largely disordered HfNi/a-Al2O3 interface, interfacial oxygen 2 nm⁻²; r²SCAN (remark: a learned potential made the glass; this method failed its lab check); effective work function: 3.666 eV
crystalline TaWC2 on amorphous Al2O3 with 2 O/nm² between them; r²SCAN (remark: a learned potential made the glass; this method failed its lab check); effective work function: 5.071 eV
Ni3Pb/a-SiO2 interface; r²SCAN (remark: a learned potential made the glass); effective work function: 4.121 eV; Φm,vac (separated metal slab): 4.066 eV; work per unit area to separate the interface without relaxation: 0.062 J/m2
crystalline Pt3Mo/a-Al2O3 interface, interfacial oxygen 7 nm⁻²; r²SCAN (remark: a learned potential made the glass; this method failed its lab check); effective work function: 6.387 eV
crystalline Ti3VN4/a-HfO2 interface, interfacial oxygen 7 nm⁻²; r²SCAN (remark: a learned potential made the glass; this method failed its lab check); effective work function: 5.713 eV
crystalline HfMoC2 on amorphous Al2O3 with 2 O/nm² between them; r²SCAN (remark: a learned potential made the glass; this method failed its lab check); effective work function: 3.716 eV
Pt3La on amorphous SiO2; r²SCAN (remark: a learned potential made the glass); effective work function: 3.57 eV; Φm,vac (separated metal slab): 2.75 eV; work per unit area to separate the interface without relaxation: 1.15 J/m2
crystalline IrNi/a-HfO2 interface; r²SCAN (remark: a learned potential made the glass; this method failed its lab check); effective work function: 4.877 eV
crystalline tantalum nitride/a-ZrO2 interface; r²SCAN (remark: a learned potential made the glass; this method failed its lab check); effective work function: 4.258 eV
crystalline VWN2/a-Al2O3 interface; r²SCAN (remark: a learned potential made the glass; this method failed its lab check); effective work function: 3.748 eV